Simulation summary

[r2SCAN+rVV10] ZrSn [Fm-3m]: volume of the unit cell = 197.7 Å³, number of formula units Z = 4